Calculated properties

1. Cu9ZnAl2 (P4/mmm): r²SCAN interband ε2 (3 eV) 11, interband ε2 (5 eV) 6.4
2. TlHg3Cd3GeSb3Se12 (R3): r2SCAN+rVV10 formation energy -0.38 eV/atom
3. AgAlP2Se6 (C2), mobile electrons: HSE06 + SOC highest power factor over relaxation time (300 K) 13 ×10¹⁰ W/(m K² s), highest power factor over relaxation time (600 K) 26 ×10¹⁰ W/(m K² s), highest power factor over relaxation time (900 K) 34 ×10¹⁰ W/(m K² s)
4. TiOCl (Pmmn): r2SCAN+D4 formation energy -2.68 eV/atom; vs lab value: formation enthalpy -180 kcal/mol (298 K)